Computed values

InGe2SbSe5 (P3m1, #156) by r²SCAN (remark: doubtful: it includes the strain energy of another functional's geometry) -> formation energy per atom -0.3 eV atom⁻¹
Rb2P3 (Fddd) by r²SCAN+rVV10 -> formation energy per atom -0.6 eV atom⁻¹
ZrIr2In (P4/mmm, #123) by vdW-DF2 -> formation energy per atom -0.5 eV atom⁻¹
Y4PdO7 (C2/m) by r²SCAN (remark: doubtful: it includes the strain energy of another functional's geometry) -> formation energy per atom -3.3 eV atom⁻¹
FeCo3Ga4 (P4/mmm, #123) by r²SCAN (remark: doubtful) -> formation energy per atom -0.1 eV atom⁻¹
RbY3Pt8 (R3m, #160) by GGA-PBEsol -> formation energy per atom -0.8 eV atom⁻¹
Tl4MgNi4O12 (P1, #1) by r²SCAN+U -> formation energy per atom -1.0 eV atom⁻¹
BaLaAu2 (Pmn21, #31) by r²SCAN -> formation energy per atom -0.8 eV atom⁻¹
Sn3WSe5 (Pc, #7) by HSE06+D3 -> formation energy per atom -0.5 eV atom⁻¹
InGa2N2Sb (Cm, #8) by HSE -> formation energy per atom 0.0 eV atom⁻¹
YMg14Si (Amm2) by r²SCAN -> formation energy per atom 0.0 eV atom⁻¹
Fe2Au3Ge (P63/mmc) by DFT-LDA (remark: doubtful: it includes the strain energy of another functional's geometry) -> formation energy per atom 0.5 eV atom⁻¹
Sr2Ca4TeSe4S (C2, #5) by PET-MAD-S 1.6 (machine-learned potential) -> formation energy per atom -2.3 eV atom⁻¹
AuAg3In2 (Pm) by DFT-LDA -> formation energy per atom -0.1 eV atom⁻¹
RbNa3Be4Cl12 (R32, #155) by r²SCAN+rVV10 -> formation energy per atom -1.9 eV atom⁻¹
BaAgBi0.233P0.767 (P63/mmc, #194), disordered solid solution by r²SCAN+rVV10 -> formation energy per atom -0.8 eV atom⁻¹